DFT results

crystal  space group  functional  cell volume per atom [Å3/atom]
SrNiCuIn  R3m  r²SCAN  22